We ran r2SCAN+U on Cs2TlNi2F7 in I4/mmm and found that its number of electrons in occupied 5p states per Cs atom is 5.9, its centroid of the occupied Cs 5p PDOS (E_VBM = 0) is -6.38 eV, its number of electrons in occupied 6s states per Tl atom is 1.9, its centroid of the occupied Tl 6s PDOS (E_VBM = 0) is -1.76 eV, its number of electrons in occupied 6p states per Tl atom is 0.5 and its centroid of the occupied Tl 6p PDOS (E_VBM = 0) is -3.51 eV.
When Na3Np2VN6 in C2/m is calculated with r2SCAN, the number of electrons in occupied 2p states per N atom is 3.9 and the centroid of the occupied N 2p PDOS (E_VBM = 0) is -3.07 eV.
We ran r2SCAN on Mg3Au4Zn7 in C2/m and found that its number of electrons in occupied 5d states per Au atom is 9.8, its occupied Au 5d band centre relative to EF is -5.20 eV, its number of electrons in occupied 3d states per Zn atom is 10 and its occupied Zn 3d band centre relative to EF is -7.82 eV.
When HfNb2 in I4/mmm is calculated with r2SCAN, the number of electrons in occupied 5d states per Hf atom is 2.9, the occupied Hf 5d band centre relative to EF is -1.57 eV, the number of electrons in occupied 4d states per Nb atom is 4.3 and the occupied Nb 4d band centre relative to EF is -1.60 eV.